Calculated properties

With HSE06 with spin-orbit coupling where it matters, at 300 K, we obtain for palladium platinum selenide (PdPtSe₂) (No. 47) (carriers: both) an n-type DOS effective mass md* at the HSE06 level of 0.71 m0 and a HSE06 density-of-states hole mass mdh of 0.54 m0. With HSE06 with spin-orbit coupling where it matters, at 300 K, we obtain for ZnSi₂As₂ (No. 141) an n-type DOS effective mass md* at the HSE06 level of 0.12 m0. With HSE06, we obtain for Tl₂Ge₂O₇ (No. 74) an n-type DOS effective mass md* at the HSE06 level of 0.18 m0, a HSE06 Fermi surface complexity factor for electrons of 1, a HSE06 conduction-band effective mass in the light-mass direction of 0.17 m0, a me* (HSE06, heaviest direction) of 0.19 m0, a smallest HSE06-calculated vertical energy difference between the electron band and the next band near the CB edge of 2.52 eV and an assured Nv*K* for electrons (HSE06) of 1.